DFT results

monoclinic TeOS [P2$_{1}$/m, monoclinic] by MACE-MPA-0+D3(BJ) (machine-learned potential) → unit cell volume (Z = 2) 120.4 Å³
ZrNiP [I41md] by r2SCAN+rVV10 → unit cell volume (12 atoms) 176.0 Å³
rhombohedral Li$_{2}$MgRuSi [R3m, rhombohedral] by r2SCAN+rVV10 → unit cell volume (hexagonal axes, Z = 3) 211.3 Å³
K2PtCl6-type potassium hexahydridosilicate by DFT (r2SCAN) → unit cell volume 464.9 Å³, number of formula units Z 4, volume per atom 12.91 Å³
monoclinic Sm$_{2}$Mn$_{13}$Ni$_{4}$C$_{2}$ [C2/m, monoclinic] by DFT-PBE → unit cell volume (Z = 2) 533.0 Å³, volume per atom 12.69 Å³
RuNiGeSi [P21] by DFT-PBEsol → unit cell volume 101.0 Å³, number of formula units Z 2
tetragonal Rb$_{2}$PdH$_{4}$ [P4$_{2}$/mnm, tetragonal] by DFT (r2SCAN) → unit cell volume 294.7 Å³, number of atoms in the cell 14
SrCuO6I [P312] by DFT (r2SCAN) → unit cell volume 122.6 Å³, number of atoms in the cell 9
ScRuB2 [Pnma] by DFT (r2SCAN) → unit cell volume 179.0 Å³, number of formula units Z 4
trigonal InGa$_{3}$Se$_{4}$ [P3m1, trigonal] by DFT (LDA) → unit cell volume 199.7 Å³, number of formula units Z 1
monoclinic CdMoTe$_{2}$ [Pm, monoclinic] by r2SCAN+rVV10 → unit cell volume 748.6 Å³, number of formula units Z 6
trigonal ScGaAs$_{2}$ [P3m1, trigonal] by DFT-PBEsol → unit cell volume (Z = 1) 101.4 Å³, volume per atom 25.35 Å³
rutile hafnium(IV) oxide by PET-OMat-S+D3(BJ) (machine-learned potential) → unit cell volume 75.20 Å³, number of formula units Z 2
hexagonal NaBeP [P6$_{3}$/mmc, hexagonal] by hybrid DFT (HSE06) → unit cell volume 102.4 Å³, number of formula units Z 2
VCuSn4 [P4/mcc] by DFT (r2SCAN) → unit cell volume (12 atoms) 246.4 Å³
hexagonal Sc$_{2}$InSe [P6$_{3}$/mmc, hexagonal] by DFT (r2SCAN) → unit cell volume 180.2 Å³, number of formula units Z 2
CsErS2 [R-3m] by HSEsol → unit cell volume (hexagonal axes) 329.5 Å³, number of formula units Z 3, volume per atom 27.46 Å³
NpBr3 [P63/m] by DFT-PBEsol → unit cell volume 228.5 Å³, number of atoms in the cell 8, volume per atom 28.57 Å³
tetragonal Sn$_{3}$Si$_{7}$ [I$\bar{4}$m2, tetragonal] by HSE12s → unit cell volume 477.6 Å³, number of formula units Z 2
rhombohedral Zn$_{3}$ScGaO$_{6}$ [R3m, rhombohedral] by SevenNet-l3i5+D3(BJ) (machine-learned potential) → unit cell volume (hexagonal axes) 395.9 Å³, number of atoms in the cell 33, volume per atom 12.00 Å³
MgCu2Te3 [P3m1] by DFT-PBEsol → unit cell volume 323.7 Å³, number of formula units Z 2
trigonal vanadium(IV) selenide (VSe$_{2}$) [P$\bar{3}$m1, trigonal] by PBE+D3(BJ) (remark: not the ground state) → unit cell volume (3 atoms) 56.39 Å³
orthorhombic CrMo$_{2}$Co$_{5}$ [Cmmm, orthorhombic] by DFT-PBEsol → unit cell volume (16 atoms) 181.0 Å³
rhombohedral Rh$_{3}$Pb$_{2}$S$_{2}$ [R$\bar{3}$m, rhombohedral] by PET-OMAD-S (machine-learned potential) → unit cell volume (hexagonal axes, Z = 3) 387.5 Å³, volume per atom 18.45 Å³